Simulation summary

CuThNO [P4/nmm, No. 129] | MACE-MPA-0 (machine-learned potential) | volume of the unit cell: 105.3 Å³ | number of atoms in the cell: 8
GaB3As4 [P-43m, No. 215] | GFN1-xTB (tight binding) | volume of the unit cell (8 atoms): 125.4 Å³